When NaBaHgBi (space group F-43m) is calculated with DFT (r2SCAN), the cell volume V (16 atoms) is 539.5 Å³.
We ran DFT (r2SCAN) on GdSiBO5 (space group P2_1/c) and found that its cell volume V (Z = 4) is 345.6 Å³ and its volume per atom is 10.80 Å³.
We ran HSE06+D3 on WS2 (space group P63/mmc) and found that its cell volume V (Z = 2) is 100.5 Å³ and its volume per atom is 16.75 Å³.
We ran DFT (r2SCAN) on V2CuSn (space group C2/m) and found that its cell volume V is 728.2 Å³, its number of formula units Z is 12 and its volume per atom is 15.17 Å³.
When CsWO3F (space group Cm) is calculated with DFT (r2SCAN), the cell volume V is 201.0 Å³ and the number of atoms in the cell is 12.
We ran MACE-MPA-0+D3(BJ) (machine-learned potential) on Ag3AsO3 (space group R3c) and found that its cell volume V (hexagonal axes, Z = 6) is 583.6 Å³ and its volume per atom is 13.90 Å³.
We ran DFT (r2SCAN) on CdZn2O3 (space group Imm2) and found that its cell volume V (Z = 2) is 157.6 Å³ and its volume per atom is 13.13 Å³.
When OsO2 (space group P2_1/c) is calculated with DFT-PBEsol, the cell volume V is 123.7 Å³ and the number of formula units Z is 4.
When Sc2TiZn3 (space group P4/mmm) is calculated with DFT (r2SCAN), the cell volume V is 104.5 Å³ and the number of formula units Z is 1.
When pilsenite (Bi4Te3) (space group R-3m) is calculated with HSE12s, the cell volume V (hexagonal axes) is 738.2 Å³ and the number of atoms in the cell is 21.
We ran DFT (r2SCAN) on CdGa4Sb4S (space group R3m) and found that its cell volume V (hexagonal axes, 30 atoms) is 846.8 Å³ and its volume per atom is 28.23 Å³.
When Al3Ga3S6Te2Se (space group Cm) is calculated with DFT-PBEsol, the cell volume V (30 atoms) is 710.6 Å³.
We ran DFT-PBEsol on Ga2Al3PAs4 (space group I-4m2) and found that its cell volume V is 446.6 Å³, its number of formula units Z is 2 and its volume per atom is 22.33 Å³.
When RbCdInCl6 (space group P312) is calculated with PET-MAD-S 1.6+D3(BJ) (machine-learned potential), the cell volume V is 276.1 Å³, the number of formula units Z is 1 and the volume per atom is 30.68 Å³.
When CeAl8 (space group I4/mmm) is calculated with DFT (r2SCAN), the cell volume V is 332.5 Å³ and the number of atoms in the cell is 18.
We ran r2SCAN+rVV10 on Tl3Pr2AcS6 (space group C2/m) and found that its cell volume V is 696.2 Å³ and its number of formula units Z is 2.
When Sr3BPO3 (space group P6_3/mmc) is calculated with SevenNet-0 (machine-learned potential), the cell volume V (16 atoms) is 313.6 Å³.
When YBi(BO3)2 (space group Pmn2_1) is calculated with DFT (r2SCAN), the cell volume V (Z = 2) is 224.6 Å³ and the volume per atom is 11.23 Å³.
We ran DFT-PBEsol on Ni6PtGe4 (space group P3m1) and found that its cell volume V (11 atoms) is 142.0 Å³.
When ZrSn3O8 (space group P2) is calculated with DFT-PBEsol, the cell volume V (Z = 1) is 144.9 Å³ and the volume per atom is 12.07 Å³.
We ran DFT (r2SCAN) on spinel CdAl2Se4 and found that its cell volume V (Z = 8) is 1283 Å³.
We ran hybrid DFT (HSE06) on RbLiO (space group F-43m) and found that its cell volume V is 225.7 Å³ and its number of formula units Z is 4.
We ran DFT (r2SCAN) on BeSiS3 (space group P4_2/mcm) and found that its cell volume V (Z = 4) is 371.4 Å³.
We ran hybrid DFT (HSE06) on LaIrSi3 (space group I4mm) and found that its cell volume V is 179.4 Å³ and its number of atoms in the cell is 10.
When rock-salt HfN (space group Fm-3m) is calculated with CHGNet 0.3.0 (machine-learned potential), the cell volume V is 93.10 Å³ and the number of atoms in the cell is 8.
When BiPO4 (space group I4_1/a) is calculated with hybrid DFT (HSE06), the cell volume V is 280.9 Å³, the number of atoms in the cell is 24 and the volume per atom is 11.70 Å³.
When Cu2InN (space group R-3m) is calculated with HSE03, the cell volume V (hexagonal axes) is 167.0 Å³ and the number of formula units Z is 3.
We ran r2SCAN+D3(BJ) on InAl2Bi3 (space group Imm2) and found that its cell volume V (12 atoms) is 403.9 Å³.
We ran revTPSS on NdN (space group Fm-3m) and found that its cell volume V (8 atoms) is 135.9 Å³.
When Rb2AgF5 (space group P4/mmm) is calculated with DFT (r2SCAN), the cell volume V (Z = 1) is 159.4 Å³.
We ran DFT (r2SCAN) on Ni3Al4 (space group P4/mmm) and found that its cell volume V (7 atoms) is 91.56 Å³.
When BaPBr (space group Cmcm) is calculated with DFT-PBE, the cell volume V is 757.0 Å³, the number of atoms in the cell is 24 and the volume per atom is 31.54 Å³.